Computed values

| Compound | Symmetry | Method | Photon energy at α = 5 × 10⁴ cm⁻¹ for an insulator in DMFT [eV] | DMFT solar absorptance of an insulating film 200 nm thick [%] | Absorption coefficient at a wavelength of 633 nm from dynamical mean-field theory [per μm] | R(633 nm) from DMFT [%] |
|---|---|---|---|---|---|---|
| Ca₂VO₄ | Pbam | r2SCAN+DMFT at 600 K with no U on the anions | 3.3 | 12 | 1.7 | 15 |